Computed values

PdZnF6 in R-3, No. 148 (T/K = 600) was studied in DFT (r2SCAN), where its Λ_median of heat-carrying phonons equals 10 nm, its median group velocity vg of the heat carriers equals 2.9 km s⁻¹ and its median τ of heat-carrying phonons equals 3.5 ps. Within DFT (r2SCAN), Sc5Ge3 in P63/mcm, No. 193 (T/K = 600) is found to have a Λ_median of heat-carrying phonons of 17 nm, a median group velocity vg of the heat carriers of 3.4 km s⁻¹ and a median τ of heat-carrying phonons of 4.5 ps. Within DFT (r2SCAN), NaSi2N3 in Cmc21 (at 300 K) is found to have a Λ_median of heat-carrying phonons of 190 nm, a median group velocity vg of the heat carriers of 5.4 km s⁻¹ and a median τ of heat-carrying phonons of 25 ps. Within r2SCAN+U, knebelite (FeMnSiO4) (T/K = 300) is found to have a Λ_median of heat-carrying phonons of 16 nm, a median group velocity vg of the heat carriers of 3.3 km s⁻¹ and a median τ of heat-carrying phonons of 4.1 ps.